Rh2CCl2 [P-3m1] / r2SCAN / formation energy: -0.1 eV per atom
Fr3RbSe2 [P-4m2] / r2SCAN+rVV10 / formation energy: -1.2 eV per atom
NbFePd4 [Pmmm] / r2SCAN / formation energy: -0.3 eV per atom
Ca4In3 [R-3] / PBEsol / formation energy: -0.4 eV per atom